Computed values

Br3 I1 Pd2 Te2 (space group Pm, no. 6) by r2SCAN+rVV10 => volume 27.5 Å³/atom
Li3Nb2VO6 (space group C2/m) by r2SCAN+U => quadrupole coupling size (V) 7.53 MHz, highest NQR line (V) 1.45 MHz
C2 Nb1 Ta2 Ti1 (space group Pm, no. 6) by r²SCAN => volume 13.7 Å³/atom
schafarzikite-type MnSb$_2$O$_4$ by r2SCAN+U => highest mode slope 5.6 cm-1/GPa, highest mode Gruneisen parameter 0.36, least Gruneisen parameter of modes from 50 cm-1 -3.4, bulk modulus 47 GPa
stibivanite-2O (VSb$_2$O$_5$) by r2SCAN+U => electrons per atom (filled shells, V 3d) 3.1, band centre from the valence band top (filled shells, V 3d) -3.09 eV, electrons per atom (filled shells, Sb 5s) 1.5, band centre from the valence band top (filled shells, Sb 5s) -6.97 eV, electrons per atom (filled shells, Sb 5p) 1.5, band centre from the valence band top (filled shells, Sb 5p) -4.50 eV
R-3m Ba3Nb2O8(0001) on P21/c SrBiO3(011) by r2SCAN+rVV10 with HSE06 band edges => valence offset (film less substrate) -2.43 eV, conduction offset (film less substrate) 2.67 eV
RaHAt (space group P4/nmm) by r2SCAN+rVV10 => energy above hull 0.0 meV/atom, density 7.49 g/cm³, formation energy with spin-orbit coupling -1.191 eV/atom
Au7 Ge4 Y3 (space group C2/m, no. 12) by r²SCAN => permittivity at 633 nm (ε1) 0.16, permittivity at 633 nm (ε2) 23
Ba5Ga6O14 (space group Cmc21) by r²SCAN (remark: signs depend on the cell's orientation) => Pockels coefficient (r42) 0.48 pm/V, Pockels coefficient (r33) -0.41 pm/V, Pockels coefficient (r13) -0.36 pm/V, Pockels coefficient (r51) -0.36 pm/V, Pockels coefficient (r23) -0.05 pm/V
MnSe2O5 (space group Pbcn), at 300 K by r2SCAN+U => frequency below which heat is carried in 100 nm grains (50%) 51 cm-1, frequency below which heat is carried in 100 nm grains (90%) 183 cm-1
wurtzite ZnO (space group P63mc), F on O's site next to N on O's site by r²SCAN (remark: F_O–N_O(+5) has rearranged away from the named sites; F_O–N_O(+5) may not be converged) => transition level above valence band (+5/+1) -1.03 eV
Ca2CuAu4Al3 (space group P-4m2) by r²SCAN => resistivity times mean free path along worst axis 23.7 ×10⁻¹⁶ Ω m²
rhombohedral LaAlO$_3$(10$\bar{1}$4) on a cubic AlP(110) substrate by r2SCAN+rVV10 => work of separation 2.08 J/m², shortest distance across 1.79 Å, interface dipole -2.10 eV
(01$\bar{1}$2) rhombohedral CoZrF$_6$ surface (space group R$\bar{3}$, no. 148), outermost layer half a layer of F, subsurface 2 F and CoZr, from the bulk band edges by r2SCAN+U => surface electron affinity 4.09 eV
Cu2 S3 Sn1 (space group Cmc2$_1$, no. 36) by r²SCAN => states at the Fermi level 0.003 per eV per atom
N1 Ta2 (space group P$\bar{3}$1m, no. 162) by r²SCAN => states at the Fermi level 0.29 per eV per atom